Formula	Symmetry	Case	Functional	Result
ZnAgTi	P4/nmm	-	r2SCAN meta-GGA	C_abs/V of a small sphere in water (400–700 nm) 17 μm²/μm³; C_abs/V of a small sphere in water (700–1350 nm) 3.7 μm²/μm³
AlGaAgMg2	P21/m	-	r2SCAN meta-GGA	nearest-neighbour bond length d(Ag–Al) 2.56 Å; nearest-neighbour bond length d(Ga–Al) 2.64 Å; nearest-neighbour bond length d(Mg–Ag) 2.82 Å
ZnCu2O3	Pmmn	at 300 kelvin	r2SCAN meta-GGA	median velocity of phonons carrying heat along the best-conducting direction 2.4 km s⁻¹; median relaxation time τ of the heat carriers in the direction of maximum thermal conductivity 4.2 ps
AgSi2BP4	I-42m	-	r2SCAN meta-GGA	ρ 3.65 g/cm3; signed distance to the hull of all other phases (positive above) 73 meV atom⁻¹; atomisation energy per atom 4.16 eV per atom